* rhombohedral NaIrS₂ (R3m): r2SCAN meta-GGA dielectric factor 1/ε∞ − 1/ε_0 in the Fröhlich cooling rate 0.0349